## tetragonal K₂CdSnTe₄ (I-4)
DFT (r2SCAN) results
atomic volume: 40 Å^3/atom